Computed values

formula & space group & method & absorption of a small sphere in water (400 to 700 nm) [μm²/μm³] & absorption of a small sphere in water (700 to 1350 nm) [μm²/μm³] \\
\hline
Pd5Se & C2/m & r2SCAN meta-GGA & 17 & 4.1 \\